* K4HfO4 in #2: r2SCAN E_form -2.27 eV/atom
* Mo(Se1−xSx)2 (x = 0.111) in #194, configurationally random alloy: r2SCAN+rVV10 E_form -0.78 eV/atom
* BaCu2P4 in I4/mmm: PBEsol E_form -0.50 eV/atom
* GaSn2O3(BO3) in #7: r2SCAN+rVV10 E_form -2.01 eV/atom
* Sc4BiTe4 in #12: PET-MAD-S 1.6 (machine-learned potential) E_form -1.32 eV/atom
* In4BAs4Sb in #160: HSE06 E_form -0.13 eV/atom
* Y2AuS in #63: r2SCAN E_form -1.60 eV/atom
* Lu5Y11O24 in #1: r2SCAN E_form -3.87 eV/atom
* TiTaO3 in P21: r2SCAN+U E_form -2.90 eV/atom
* Ti4N3 in I4/mmm: LAK E_form -1.62 eV/atom
* Mn2Au6Al in #136: r2SCAN E_form -0.30 eV/atom
* IrCoZnGa in #216: RPA@r2SCAN (remark: doubtful: it includes the strain energy of another functional's geometry) E_form -0.28 eV/atom
* Th2Co2In in #127: r2SCAN E_form -0.27 eV/atom
* Ni3RuB2 in #12: r2SCAN E_form -0.20 eV/atom
* ordered Hf0.5Ti0.5SnC2 in #156: RPA@r2SCAN E_form 0.24 eV/atom
* NaVOF4 in #14: r2SCAN E_form -3.00 eV/atom
* Sr7Mn7O20 in #10: r2SCAN+U E_form -2.54 eV/atom
* Nb2C in Pnma: optB88-vdW E_form -0.53 eV/atom [experimental value: Nb2C (phase not stated): formation enthalpy = -45.4 kcal/mol (298 K)]
* Rb2CdThSe4 in P2/m: r2SCAN E_form -1.52 eV/atom
* MnSiAs2O6 in #2: r2SCAN+U E_form -2.04 eV/atom
* MgZr3Co2 in P4/mmm: r2SCAN E_form -0.17 eV/atom
* LaCe2YP4 in P2/m: r2SCAN E_form -1.79 eV/atom
* RbAg2AsSe4 in I222: r2SCAN+rVV10 E_form -0.40 eV/atom
* Ti2B in #160: r2SCAN E_form -0.52 eV/atom